{"formula": "monoclinic Zn5N2Te2", "sg": "C2, no. 5", "xc": "r2SCAN meta-GGA", "volume of the conventional unit cell [Å³]": 403.6, "number of atoms in the cell": 18}
{"formula": "rhombohedral MgCuPCl", "sg": "R3m, no. 160", "xc": "PBE+D3(BJ)", "volume of the conventional unit cell (hexagonal axes) [Å³]": 225.7, "number of formula units Z": 3}
{"formula": "trigonal HfZr3Se6Te2", "sg": "P3m1, no. 156", "xc": "r2SCAN+D3(BJ)", "volume of the conventional unit cell [Å³]": 320.9, "number of atoms in the cell": 12, "volume per atom [Å³]": 26.74}
{"formula": "RuNi2Si2", "sg": "I4/mmm", "xc": "SevenNet-0 (machine-learned potential)", "volume of the conventional unit cell [Å³]": 125.9, "number of atoms in the cell": 10}
{"formula": "Ca6SnSiO2", "sg": "Fm-3m", "xc": "HSE06 hybrid DFT", "volume of the conventional unit cell [Å³]": 869.6, "number of atoms in the cell": 40}
{"formula": "Ca2PtO4", "sg": "Pbam", "xc": "r2SCAN meta-GGA", "volume of the conventional unit cell [Å³]": 175.6, "number of formula units Z": 2, "volume per atom [Å³]": 12.54}
{"formula": "trigonal HfWCN", "sg": "P3m1, no. 156", "xc": "r2SCAN meta-GGA", "volume of the conventional unit cell (4 atoms) [Å³]": 44.71, "volume per atom [Å³]": 11.18}
{"formula": "orthorhombic MoB4", "sg": "Immm, no. 71", "xc": "optB88-vdW", "volume of the conventional unit cell [Å³]": 85.92, "number of formula units Z": 2, "volume per atom [Å³]": 8.592}
{"formula": "nantokite (CuCl)", "xc": "GFN1-xTB (tight binding)", "volume of the conventional unit cell [Å³]": 167.1, "number of atoms in the cell": 8, "volume per atom [Å³]": 20.89}
{"formula": "rhombohedral Y3IrO", "sg": "R-3c, no. 167", "xc": "r2SCAN meta-GGA", "volume of the conventional unit cell (hexagonal axes) [Å³]": 604.9, "number of formula units Z": 6}
{"formula": "La2MgO4", "sg": "Cmce", "xc": "DFT-LDA", "volume of the conventional unit cell (Z = 4) [Å³]": 366.5}
{"formula": "monoclinic GeSi5", "sg": "C2/m, no. 12", "xc": "DFT (PBE)", "volume of the conventional unit cell (24 atoms) [Å³]": 502.5}
{"formula": "trigonal Ge5Si3", "sg": "P3m1, no. 156", "xc": "r2SCAN meta-GGA", "volume of the conventional unit cell [Å³]": 173.2, "number of formula units Z": 1}
{"formula": "cubic Bi12SnO20", "sg": "I23, no. 197", "xc": "r2SCAN meta-GGA", "volume of the conventional unit cell (Z = 2) [Å³]": 1080}
{"formula": "rhombohedral InSbSe2Te", "sg": "R3m, no. 160", "xc": "PBE+D3(BJ)", "volume of the conventional unit cell (hexagonal axes) [Å³]": 411.2, "number of formula units Z": 3}
{"formula": "cubic MgHfPd2", "sg": "Fm-3m, no. 225", "xc": "SevenNet-0 (machine-learned potential)", "volume of the conventional unit cell [Å³]": 277.8, "number of formula units Z": 4}